DFT results

tetragonal Zn$_3$BeS$_4$ [#121] / HSE06 (remark: doubtful: it includes the strain energy of another functional's geometry) / total-energy difference E − E_P-43m -9.10 meV/atom
rhombohedral AlAgLi$_2$F$_6$ [#146] / r²SCAN / energy above the ground-state hull 46 meV/atom / E$_{coh}$ 4.52 eV/atom / calculated density 3.96 g/cm^3